- rhombohedral YOF [R-3m], Mg on Y's site, in the growth that favours it most: r²SCAN with HSE06 band edges defect formation energy E^f for a mid-gap Fermi level 0.64 eV
- SrSi7P10 [P1, #1], Si self-interstitial (Si_i), in the growth that favours it most: r²SCAN with HSE06 band edges (remark: further charges may be stable) defect formation energy E^f for a mid-gap Fermi level 0.41 eV
- ZnP2S6 [C2/c, #15], F substituting for S (FS), site 8f at 0.11 0.09 0.59, in the growth that favours it most: r²SCAN with HSE06 band edges defect formation energy E^f for a mid-gap Fermi level 0.90 eV
- Ag2Ta4O11 [R-3c], Sr on Ag's site, in equilibrium with the phases into which the crystal would decompose: r²SCAN with HSE06 band edges (remark: further charges may be stable) defect formation energy E^f for a mid-gap Fermi level 0.55 eV
- ordered LiTa0.75Nb0.25O3 [R3, #146], N substituting for O (NO), site 9b at 0.05 0.34 0.61, in the growth that favours it most: r²SCAN with HSE06 band edges defect formation energy E^f for a mid-gap Fermi level 2.13 eV
- Li2CdSiS4 [Pmn21, #31], N substituting for S (NS), site 2a at 0 0.69 0.34, in the growth that favours it most: r²SCAN with HSE06 band edges (remark: further charges may be stable) defect formation energy E^f for a mid-gap Fermi level 2.37 eV
- wurtzite-stannite Cu2ZnSnS4, Al substituting for Sn (AlSn), in the growth that favours it most: r²SCAN with HSE06 band edges defect formation energy E^f for a mid-gap Fermi level 0.27 eV
- Cu2HfTe2Se [C2/m, #12], N substituting for Te (NTe), site 4i at 0.42 0 0.63, in the growth that favours it most: r²SCAN with HSE06 band edges defect formation energy E^f for a mid-gap Fermi level 2.57 eV
- Zn2WO4 [C2/c, #15], Cl substituting for O (ClO), site 8f at 0.15 0.29 0.68, in the growth that favours it most: r²SCAN with HSE06 band edges (remark: further charges may be stable) defect formation energy E^f for a mid-gap Fermi level 1.66 eV
- CaAl2O4 [P21/m, #11], Al self-interstitial (Al_i), in the growth that favours it most: r²SCAN with HSE06 band edges defect formation energy E^f for a mid-gap Fermi level 3.47 eV
- AuAsO4 [C2/c, #15], Cl substituting for O (ClO), site 8f at 0.02 0.23 0.07, in equilibrium with the phases into which the crystal would decompose: r²SCAN with HSE06 band edges (remark: further charges may be stable) defect formation energy E^f for a mid-gap Fermi level 2.21 eV
- alpha-GeTe [R3m, #160], Nb substituting for Ge (NbGe), in the growth that favours it most: r²SCAN+rVV10 with HSE06 band edges defect formation energy E^f for a mid-gap Fermi level 2.03 eV
- Ge, interstitial K (K_i), in the growth that favours it most: r²SCAN with HSE06 band edges defect formation energy E^f for a mid-gap Fermi level 3.99 eV
- SiSe2 [I4/mcm], Si on Se's site, in the growth that favours it most: r²SCAN+rVV10 with HSE06 band edges (remark: further charges may be stable) defect formation energy E^f for a mid-gap Fermi level 2.55 eV
- rhombohedral AgBiSe2, Ag vacancy (VAg), in the growth that favours it most: r²SCAN with HSE06 band edges defect formation energy E^f for a mid-gap Fermi level -0.15 eV
- AgAuCl4 [C2/c, #15], Ag vacancy (VAg), in equilibrium with the phases into which the crystal would decompose: r²SCAN+rVV10 with HSE06 band edges (remark: further charges may be stable) defect formation energy E^f for a mid-gap Fermi level 0.79 eV